Simulation summary

Cu2CdGeSe2S2 (Fmm2)
functional: r2SCAN with spin–orbit coupling
remark: The undoped crystal's own electrons and holes change the coefficient by 10 μV/K or more up to 10¹⁸ per cm³ at 600 K and up to 10¹⁹ at 900 K, and the second set's often at heavier doping and lower temperature too. Those values, of which some even have their sign reversed, hang on the gap, and on giving electrons and holes the same relaxation time. r2SCAN usually makes a gap too narrow. HSE06 gives these bands a gap of 1.19 eV
carrier concentration n = p in the undoped material at 300 K: 6.8e+14 cm⁻³
carrier concentration n = p in the undoped material at 600 K: 2.4e+17 cm⁻³
carrier concentration n = p in the undoped material at 900 K: 2.4e+18 cm⁻³

ScInSe2 (R-3m)
functional: HSE06 with spin–orbit coupling
carrier concentration n = p in the undoped material at 600 K: 4.9e+17 cm⁻³
carrier concentration n = p in the undoped material at 900 K: 4.1e+18 cm⁻³

ScAlSe3 (Ama2)
functional: r2SCAN with spin–orbit coupling
carrier concentration n = p in the undoped material at 900 K: 3.1e+15 cm⁻³

Bi3AsS3 (P21/m)
functional: r2SCAN with spin–orbit coupling
remark: The undoped crystal's own electrons and holes change the coefficient by 10 μV/K or more up to 10¹⁹ per cm³ at 300 K, up to 10²⁰ at 600 K and up to 10²⁰ at 900 K, and the second set's often at heavier doping and lower temperature too. Those values hang on the gap, and on giving electrons and holes the same relaxation time. r2SCAN usually makes a gap too narrow. HSE06 gives these bands a gap of 0.05 eV
carrier concentration n = p in the undoped material at 300 K: 2.1e+18 cm⁻³
carrier concentration n = p in the undoped material at 600 K: 1.3e+19 cm⁻³
carrier concentration n = p in the undoped material at 900 K: 3.9e+19 cm⁻³

HgGeS (Pmmn)
functional: HSE06 with spin–orbit coupling
carrier concentration n = p in the undoped material at 300 K: 1.6e+20 cm⁻³
carrier concentration n = p in the undoped material at 600 K: 1.7e+20 cm⁻³
carrier concentration n = p in the undoped material at 900 K: 2e+20 cm⁻³

CoSbS (Pbca)
functional: HSE06 with spin–orbit coupling
carrier concentration n = p in the undoped material at 900 K: 1.4e+17 cm⁻³

NaNbS2 (P63/mmc)
functional: HSE06 with spin–orbit coupling
carrier concentration n = p in the undoped material at 600 K: 1.8e+15 cm⁻³
carrier concentration n = p in the undoped material at 900 K: 1.3e+17 cm⁻³

Cu2ZnSiTe2Se2 (Fmm2)
functional: r2SCAN with spin–orbit coupling
remark: The undoped crystal's own electrons and holes change the coefficient by 10 μV/K or more up to 10¹⁹ per cm³ at 600 K and up to 10¹⁹ at 900 K, and the second set's often at heavier doping and lower temperature too. Those values, of which some even have their sign reversed, hang on the gap, and on giving electrons and holes the same relaxation time. r2SCAN usually makes a gap too narrow. HSE06 gives these bands a gap of 0.85 eV
carrier concentration n = p in the undoped material at 300 K: 1.7e+16 cm⁻³
carrier concentration n = p in the undoped material at 600 K: 1.1e+18 cm⁻³
carrier concentration n = p in the undoped material at 900 K: 7e+18 cm⁻³